DFT results

Compound & Space group & Theory & Result \\
\hline
Zn$_{3}$Au$_{2}$NiHf$_{3}$ & P$\bar{6}$2m & DFT-r2SCAN & orbital-resolved DOS at E$_{F}$ for Hf 5d (eV⁻¹ per Hf atom) 1.10; orbital-resolved DOS at E$_{F}$ for Ni 3d (eV⁻¹ per Ni atom) 0.41; orbital-resolved DOS at E$_{F}$ for Au 5d (eV⁻¹ per Au atom) 0.093; orbital-resolved DOS at E$_{F}$ for Zn 3d (eV⁻¹ per Zn atom) 0.014 \\
La$_{2}$Li$_{2}$Si$_{3}$ & Cmcm & DFT-r2SCAN & orbital-resolved DOS at E$_{F}$ for La 5d (eV⁻¹ per La atom) 0.23; orbital-resolved DOS at E$_{F}$ for La 4f (eV⁻¹ per La atom) 0.043; orbital-resolved DOS at E$_{F}$ for Si 3p (eV⁻¹ per Si atom) 0.11 \\